Computed values

With r2SCAN+rVV10, we obtain for OsK2Br2Cl4 in C2/m, No. 12 an E_f of -1.33 eV per atom.
With r2SCAN+D3, we obtain for Cu3Ba2O4Cl2 in I4/mmm, No. 139 a speed of sound for longitudinal waves of 4.44 km/s, a transverse speed of sound of 2.36 km/s and a Debye temperature of 271 K.
With PET-OMAD-S (machine-learned potential), we obtain for InBi in P-6m2 (-1% uniaxial strain along [0001]) (remark: doubtful: it relaxed to a cell whose proportions differ from the given one's by over 8%) an elastic strain energy of 0.463 meV per atom and a uniaxial stress σ (positive in tension) of -0.505 GPa.
Calculations on CrNdO3 in Pnma, No. 62 with r2SCAN+U and HSE06 yield a static εr of 17.2.
Calculations on Ba8Pd3Au in R-3m with r2SCAN+rVV10 yield a K0 of 14 GPa.
With r²SCAN, we obtain for InCaSr2O in P4/mmm, No. 123 an intrinsic resistivity at 300 K of 38.2 μΩ-cm.
Calculations on LaCO in C2/m, No. 12 with r²SCAN yield an electron effective mass of 1.80 mₑ.
Calculations on Se on Zn's site in HgZn2Se3 in Cc (site 4a at 0.0 0.42 0.0) with r2SCAN+rVV10 with HSE06 band edges yield a (2+/+) defect level above the top of the valence band of 0.18 eV, a (2+/+) defect level below the bottom of the conduction band of 1.25 eV, a (+/0) defect level above the top of the valence band of 0.54 eV, a (+/0) defect level below the bottom of the conduction band of 0.90 eV, a (0/2-) defect level above the top of the valence band of 1.32 eV and a (0/2-) defect level below the bottom of the conduction band of 0.11 eV.